Simulation summary

formula, symmetry, theory, result
trigonal K2RbI3, No. 164, HSE06 hybrid DFT, calculated smallest valence-to-conduction band gap at the same k-point 4.830 eV
tetragonal OsRb2O2Br4, No. 139, r2SCAN+rVV10 shifted to the HSE06 gap, refractive index in the long-wavelength limit 1.97; electronic contribution to the dielectric constant 3.86; RI at 589 nm 2.05; birefringence in the long-wavelength limit 0.088; birefringence at 589 nm 0.104; Abbe's number 15